Calculated properties

Q: What does PBE give for TaSbO5 [Pm, monoclinic]?
A: The cell volume (7 atoms) is 98.89 Å³.

Task: estimate the r2SCAN result for EuCu(CO3)2 [C2/c, monoclinic].
Answer: cell volume (Z = 4) 450.4 Å³ and volume per atom 11.26 Å³

Task: estimate the PBEsol+U result for SrAgSn3 [I4mm].
Answer: cell volume (10 atoms) 273.8 Å³

Q: What does r2SCAN give for Fe4Co3Pd [I4/mmm, tetragonal] (remark: doubtful: it relaxed to a cell whose proportions differ from the given one's by over 8%)?
A: The cell volume (Z = 2) is 193.7 Å³ and the volume per atom is 12.11 Å³.

Q: What does r²SCAN+rVV10 give for GeBi3SbSe7 [P3m1, trigonal]?
A: The cell volume (12 atoms) is 329.6 Å³.

Task: estimate the r2SCAN result for LiCuMoO4 [I-4, tetragonal].
Answer: cell volume (Z = 2) 188.0 Å³

Q: What does PET-OMat-S (machine-learned potential) give for Y2HfN3 [P-3m1]?
A: The cell volume (Z = 1) is 80.91 Å³.

Task: estimate the HSE06 result for LaYGa2O6 [R32, rhombohedral].
Answer: cell volume (hexagonal axes, Z = 3) 340.9 Å³

Q: What does PET-OMat-S (machine-learned potential) give for MgZn2Se3 [P3m1, trigonal]?
A: The cell volume is 148.3 Å³ and the number of formula units Z is 1.

Q: What does r2SCAN give for ordered Cs0.75K0.25Cl [Im-3m, cubic]?
A: The cell volume (16 atoms) is 540.7 Å³.

Task: estimate the r2SCAN result for Mg3Ga2O6 [Pmma, orthorhombic].
Answer: cell volume (22 atoms) 217.6 Å³ and volume per atom 9.890 Å³

Task: estimate the r2SCAN result for Y2Zn3Ga [Pmm2, orthorhombic].
Answer: cell volume 120.2 Å³ and number of atoms in the cell 6

Task: estimate the r2SCAN result for Mg4RhPd2Ag [R-3m].
Answer: cell volume (hexagonal axes) 382.3 Å³ and number of atoms in the cell 24

Q: What does HSE06 give for ScInSe2 [Cm]?
A: The cell volume (Z = 2) is 205.2 Å³.

Q: What does revPBE give for ScMn4Al8 [I4/mmm, tetragonal]?
A: The cell volume is 374.3 Å³ and the number of formula units Z is 2.

Task: estimate the HSE06 result for NaFeTi3O8 [Cm, monoclinic].
Answer: cell volume 287.8 Å³ and number of atoms in the cell 26

Task: estimate the r2SCAN result for CaB2S4 [Cccm].
Answer: cell volume (28 atoms) 504.0 Å³

Q: What does SevenNet-0 (machine-learned potential) give for Y3Sc2AlN6 [Cm, monoclinic]?
A: The cell volume (24 atoms) is 307.5 Å³ and the volume per atom is 12.81 Å³.

Q: What does HSE12 give for tetragonal antiperovskite Cr3NAs (remark: doubtful)?
A: The cell volume is 240.4 Å³ and the number of atoms in the cell is 20.

Q: What does PBE give for hexagonal LiZnSb [P63mc]?
A: The cell volume (6 atoms) is 124.7 Å³ and the volume per atom is 20.78 Å³.

Q: What does r2SCAN give for Mg4Ir7As6 [Im-3m]?
A: The cell volume is 534.5 Å³ and the number of formula units Z is 2.

Q: What does PBE give for Ni3Sn [Pmmn, orthorhombic]?
A: The cell volume is 104.0 Å³ and the number of formula units Z is 2.

Task: estimate the PET-OMat-S (machine-learned potential) result for bct Sn [I4/mmm].
Answer: cell volume (2 atoms) 55.55 Å³ and volume per atom 27.77 Å³

Task: estimate the PBE result for VTa2MoSi8 [P4/mmm].
Answer: cell volume (Z = 1) 167.9 Å³

Q: What does HSE06 give for Fe5Ir4 [I4/mmm, tetragonal] (remark: not the ground state)?
A: The cell volume is 243.4 Å³ and the number of formula units Z is 2.

Task: estimate the AM05 result for Rb2PdF3Br [Amm2, orthorhombic].
Answer: cell volume (Z = 2) 325.7 Å³

Task: estimate the r2SCAN result for WMo [Fd-3m, cubic].
Answer: cell volume 252.5 Å³ and number of formula units Z 8

Q: What does PET-MAD-S 1.6 (machine-learned potential) give for Al2CoRu [P4/mmm, tetragonal]?
A: The cell volume (4 atoms) is 49.62 Å³.

Task: estimate the r²SCAN+rVV10 result for BiSe2 [C2/m, monoclinic].
Answer: cell volume (24 atoms) 667.7 Å³

Q: What does r²SCAN+rVV10 give for ZrAu2AsP [Pmm2, orthorhombic]?
A: The cell volume (80 atoms) is 1615 Å³.

Q: What does SevenNet-0 (machine-learned potential) give for Ba2Cu2BiSb [P-4m2]?
A: The cell volume (Z = 2) is 369.9 Å³ and the volume per atom is 30.83 Å³.

Task: estimate the MACE-MPA-0 (machine-learned potential) result for Na2CdSn [P63/mmc].
Answer: cell volume (Z = 2) 220.6 Å³ and volume per atom 27.57 Å³